orthorhombic AlAsS4 [P222, #16] by r2SCAN+rVV10 → formation energy -0.5 eV/atom
Y5W2C7 [Cmmm] by r²SCAN → bulk modulus 157 GPa
hexagonal intermetallic Ba5Bi3 [P6_3/mcm, #193], (0001) slab by r²SCAN (remark: on (0001), next to Ba) → barrier to splitting adsorbed CH4 in r2SCAN 0.99 eV, barrier to splitting gaseous CH4 in r2SCAN 0.86 eV, transition-state energy for splitting CH4 in r2SCAN 0.86 eV
orthorhombic intermetallic Y3Cu3AlIn2 [Ama2, #40] by PBEsol → density of states within about 0.4 eV of the Fermi level 0.532 states/eV per atom, energy relative to the Amm2 order with 67% unlike pairs 4.531 meV/atom
cubic intermetallic MnPdAuAl [F-43m, #216] by r²SCAN → magnetisation 0.82 T, spin polarisation at Fermi level -19 %
bixbyite In2O3 [Ia-3], Zn on In's site next to a vacancy of In by HSE06 → net spin moment (charge -1) 1 μB
Na2LaO6I [R-3] by HSE06 → calculated band gap 4.4 eV
tetragonal intermetallic WRh6Sn [P4/mmm, #123] by r²SCAN → electrons per atom (filled shells, Sn 5p) 2.5, band centre from the Fermi level (filled shells, Sn 5p) -4.35 eV